crystal & symmetry & functional & remark & energy of formation [eV/atom] \\
\hline
ZnSiPBi & Cc & PBEsol+D3(BJ) & - & 0.04 \\
β-AgGaO2 & - & DFT-r2SCAN & - & -1.33 \\
Ti3TcZn2 & P4/mmm & DFT-r2SCAN & - & -0.39 \\
ScIrO4 & P21/c & DFT-r2SCAN & - & -2.06 \\
Ce2PdRh5B2 & I4/mmm & optPBE-vdW & doubtful: it includes the strain energy of another functional's geometry & -0.70 \\
Sc5Ag & Cm & DFT-r2SCAN & - & -0.04 \\
Pt3Ge & C2/m & DFT-r2SCAN & - & -0.32 \\
C5H8N4O3 & P21 & r2SCAN+rVV10 & - & -0.26 \\
RaGaAtO6 & P312 & DFT-r2SCAN & - & -1.42 \\
CaTi2Cu3 & P4/mmm & MS1 & doubtful: it includes the strain energy of another functional's geometry & -0.05 \\
ordered Ta0.75Nb0.25Cr2 & P-4m2 & r2SCAN-L & - & -0.05 \\
Na3PrI6 & C2 & r2SCAN+rVV10 & - & -1.52 \\